Simulation summary

| crystal | space group | case | method | remark | electron effective mass [electron masses] |
|---|---|---|---|---|---|
| Ge₅SSe₂Te₂ | No. 160 | - | DFT (r2SCAN) | doubtful: the gap is so narrow that the bands may be inverted | 0.24 |
| KCO₂H | No. 63 | +2% biaxial strain in the (100) plane, other dimensions held | DFT-PBEsol | - | 1.97 |
| Al₂Ba₂H₁₁Na | No. 139 | - | DFT (r2SCAN) | - | 0.58 |
| ErK₂Se₄Tb | No. 10 | - | r2SCAN+rVV10 | - | 0.53 |
| C₁₂H₁₆K₂N₁₂O₁₆Zn | No. 12 | - | r2SCAN+rVV10 | - | 3.30 |
| Bi2SnS4 | R-3m | - | r2SCAN+rVV10 | - | 0.27 |